formula & space group & case & method & μ_e from full e–ph matrix elements [cm² V⁻¹ s⁻¹] \\
\hline
chalcopyrite AlAgSe2 & - & - & full matrix elements in PBEsol, on HSE06's bands & 600 \\
As2Te2Se & R-3m, #166 & carriers: electrons & full matrix elements in PBEsol, on HSE06's bands & 1500 \\